Computed values

Compound	Space group	System	Method	Remark	Result
Rb₅Ba₃WSb₃O₁₆	P1, No. 1	-	HSE	-	calculated VBM–CBM gap 4.81 eV
Ru₃GaGe₂ (ruthenium gallium germanide)	P4/mmm, No. 123	-	r²SCAN	-	total magnetic moment per atom 0.00 μB per atom
Rb₂PtF₆ (rubidium platinum fluoride)	P3̄m1, No. 164	hole carriers	r2SCAN + spin-orbit coupling	The holes are so heavy that they may hop rather than move in bands, which the calculation assumes	S at carrier concentration 1e+18 cm⁻³ and T = 900 K 831 uV/K; S at carrier concentration 1e+19 cm⁻³ and T = 900 K 633 uV/K; S at carrier concentration 1e+20 cm⁻³ and T = 900 K 434 uV/K; S at carrier concentration 1e+21 cm⁻³ and T = 900 K 230 uV/K
benjaminite Ag₃Bi₇S₁₂	-	-	r²SCAN	-	calculated VBM–CBM gap 0.80 eV
LaScGa2	Fm-3m	-	r²SCAN	-	total EPC strength λ 0.338; electron mean free path λ (300 K) 7.665 nm
Li4WO5	P-1	interstitial H	r2SCAN with HSE06 band edges	further charges may be stable	number of unpaired electrons (q = +1) 0.00; number of unpaired electrons (q = 0) 1
Sc2Pt4Al3	Cmce	(021) surface	r²SCAN	-	surface energy per unit area 1.59 J/m^2
CdSiN2	Pna21	-	r²SCAN	-	volume 11.8 Å^3/atom
RbCa2Cl5	Immm	-	r2SCAN+rVV10	-	conduction-band effective mass 0.96 m0
Cs2RbVBr6	Fm-3m	-	HSE	-	largest sphere-integrated V moment magnitude 1.83 Bohr magnetons
Sc-Zr-Tc compound ScZrTc₄	P6₃mc, No. 186	-	anisotropic Eliashberg theory in PBEsol	-	anisotropic Eliashberg Tc 12.1 K
Sr2CaGa4	Immm	-	r²SCAN	-	R at λ = 450 nm 41 %; R at λ = 550 nm 48 %; R at λ = 633 nm 53 %; R at λ = 650 nm 53 %